DFT results

1. B2 LiMg: MEAM (force field) unit-cell volume 39.55 Å³, number of atoms in the cell 2, volume per atom 19.77 Å³
2. cubic Al₃Si [No. 221]: r2SCAN unit-cell volume (4 atoms) 61.28 Å³
3. tetragonal Ni₂CuIn₄ [No. 139]: r2SCAN+rVV10 unit-cell volume 240.4 Å³, number of atoms in the cell 14, volume per atom 17.17 Å³
4. cubic KMnH₃ [No. 221]: SevenNet-0 (machine-learned potential) unit-cell volume (Z = 1) 56.81 Å³
5. monoclinic SrY₂F₈ [No. 12]: r2SCAN unit-cell volume (22 atoms) 290.2 Å³
6. hexagonal Mg₃Pd₂CuIn₃ [No. 189]: r2SCAN unit-cell volume 164.4 Å³, number of atoms in the cell 9, volume per atom 18.27 Å³
7. SrMgCu2Zn2 [P-3m1]: r2SCAN-L unit-cell volume (6 atoms) 116.3 Å³, volume per atom 19.39 Å³
8. SnZnTe2 [P-4m2]: LDA unit-cell volume (Z = 1) 137.0 Å³
9. tetragonal FeAg₂Cu [No. 123]: TM unit-cell volume 57.01 Å³, number of formula units Z 1, volume per atom 14.25 Å³
10. monoclinic Li₃Ni₃MnO₈ [No. 12]: r2SCAN unit-cell volume 267.6 Å³, number of formula units Z 2, volume per atom 8.920 Å³
11. orthorhombic KCuHfTe₃ [No. 63]: r2SCAN+rVV10 unit-cell volume 685.7 Å³, number of formula units Z 4
12. trigonal GaAlN₂ [No. 156]: MS2 unit-cell volume 89.32 Å³, number of formula units Z 2